First-principles data

r2SCAN predicts that orthorhombic K2 Si1 Zn1 (Cmcm) has a net moment of 0.00 μB/formula unit.
r2SCAN gives tetragonal Ge2 Ti1 V2 (P4/mbm) a net moment of 0.00 μB/formula unit.